With r²SCAN+rVV10, we obtain for monoclinic KNaIrO₄ [C2/c] (element: Na) a principal component of the electric field gradient at the sodium nucleus of -0.67 10²¹ V/m², an asymmetry parameter of the electric field gradient at the sodium site of 0.92, a ²³Na quadrupolar coupling constant of 1.68 MHz and a zero-field quadrupolar resonance frequency of ²³Na of 0.95 MHz.